* Ba1 C1 Ga2 Ru2 (P4/mmm): r²SCAN principal component of the electric field gradient at the carbon site 3.62 ×10²¹ V/m², EFG asymmetry (C) 0.00
* K6O2ClBr (Cmmm): MACE-MPA-0 (machine-learned potential) GH 10.21 GPa, aggregate Young's modulus Y (VRH) 26.40 GPa, ν (Hill average) 0.293, aggregate compressional wave velocity VP 3.956 km/s, isotropic aggregate VS 2.141 km/s, Debye characteristic temperature from elastic data 232.9 K
* Bi2 O7 Sr2 (Imma), native bismuth interstitial (Bi_i): HSE charge-state transition level (5+/4+) referenced to the VBM 0.89 eV, charge-state transition level (5+/4+) under the CBM 0.78 eV
* Mo3 Ta2 (P4/mmm): MACE-MPA-0 (machine-learned potential) second-order elastic constant C44 62.56 GPa, ν (Hill average) 0.357, aggregate compressional wave velocity VP 5.590 km/s, isotropic aggregate VS 2.637 km/s, Debye characteristic temperature from elastic data 346.2 K
* Cs2 O3 Sn2 (Pnma), absolute temperature 300 K: r²SCAN+rVV10 frequency ω at which the normalized cumulative κL of 100 nm grains reaches 50% 31 cm^-1, frequency ω at which the normalized cumulative κL of 100 nm grains reaches 90% 232 cm^-1
* Pd9Zn2Sb (P4/mmm): r²SCAN distance between the nearest palladium and zinc atoms 2.71 Å, closest Pd–Pd contact distance 2.74 Å, distance between the nearest palladium and antimony atoms 2.79 Å
* ZrV6Ga6 (Immm): r²SCAN closest V–V contact distance 2.56 Å, distance between the nearest vanadium and gallium atoms 2.62 Å, distance between the nearest zirconium and gallium atoms 2.80 Å
* titanium trialuminide (101) [I4/mmm] deposited on magnesium iodide (0001) [P-3m1]: r²SCAN+rVV10 (remark: this method failed a lab check: work of separation) work of interfacial separation 0.23 J m⁻²
* Ba2 O2 S2 Si1 (P21/m), (010) facet, 15.1 Å thick: HSE computed minimum vertical band gap 4.407 eV
* H1 Ni2 O6 Te1 (P1): r²SCAN maximum magnetic moment on an individual atom 1.57 μ_B, saturation magnetic polarisation Js 0.00 T, energy of the lowest non-ferromagnetic order relative to the ferromagnetic state -25 meV per magnetic atom
* Bi1 O7 Ti8 (Cmmm), bismuth 4f core state, reference: bismuth, in space group 166: r²SCAN binding energy relative to the Fermi level 157.31 eV, XPS chemical shift 0.31 eV, ΔBE (initial-state contribution) 0.47 eV, core-level shift due to final-state effects -0.16 eV
* B6 Ba3 F2 O11 (P21): r²SCAN+rVV10 formation energy per atom -3.09 eV per atom
* a-Sc–O (40 at.% Sc and 60 at.% O), substitutional phosphorus impurity at the scandium site (P_Sc), site-averaged: HSE (remark: this method missed its lab check; a learned potential made the glass) vertical level position in the gap measured from EV, charge change -1 to 0 2.17 eV, vertical trap depth below the conduction band edge for q = -1 → 0 3.29 eV
* Ca1 Ce2 K3 O6 (C2/m): r²SCAN+U net magnetic moment μ 0.08 μB/atom
* In1 Mn1 Se3 Y1 (P21/m): r²SCAN+rVV10 root-mean-square displacement of yttrium atoms along a at 298 K 0.122 Å, RMS atomic displacement (Y, b axis, 298 K) 0.091 Å, rms displacement of Y along c at 298 K 0.126 Å, root-mean-square displacement of manganese atoms along a at 298 K 0.177 Å, RMS atomic displacement (Mn, b axis, 298 K) 0.108 Å, rms displacement of Mn along c at 298 K 0.144 Å
* Cs2 F12 Mg1 Pd3 (R-3m): r²SCAN principal component of the electric field gradient at the cesium site 2.79 ×10²¹ V/m², EFG asymmetry (Cs) 0.04, modulus of the cesium nuclear quadrupole coupling e²Qq/h 0.231 MHz, highest pure quadrupole resonance frequency of cesium 0.049 MHz, principal component of the electric field gradient at the magnesium site 1.05 ×10²¹ V/m², EFG asymmetry (Mg) 0.17
* NdTe (neodymium monotelluride) (Fm-3m): r²SCAN+rVV10 Nd-projected mean phonon frequency 84 cm^-1, Te-projected mean phonon frequency 114 cm^-1
* Al2 Ba3 Si2 (Immm): r²SCAN maximum phonon energy 46 meV
* TiFeSb (F-43m): r²SCAN + spin-orbit coupling m_orb(Ti) for M ∥ a -0.012 μ_B, m_orb(Fe) for M ∥ a 0.050 μ_B
* Ca2MgN2 (P21/c): r²SCAN maximum polar LO phonon wavenumber 598 cm^-1
* Cu2 F8 Ni1 (P21/c): r²SCAN+U density-of-states mass of conduction electrons 3.8 m_0, effective density of states at the conduction band edge at 300 K 1.9e+20 per cm³, energy distance to the next-lowest conduction band with the same spin orientation 0.01 eV, hole eff. mass 4.7 m_0, m*_DOS,h 7.1 m_0, effective valence band density of states (300 K) 4.8e+20 per cm³
* Fe5Pd7 (C2/m): r²SCAN net magnetic moment μ 1.48 μB/atom
* C1 Sb1 Ti1 Zr1 (P-3m1): r²SCAN worst-axis ρ0λ 19.6 ×10⁻¹⁶ Ω m²
* Ni3 Rh1 Y2 (R-3m): r²SCAN computed band-gap energy 0.00 eV